When K4H4TeSSe2 (space group Cm) is calculated with PET-OMat-S+D3(BJ) (machine-learned potential), the unit cell volume (Z = 2) is 605.8 Å³ and the volume per atom is 25.24 Å³.
When ZrTi2NbSi8 (space group Pm) is calculated with PBE, the unit cell volume is 181.7 Å³ and the number of atoms in the cell is 12.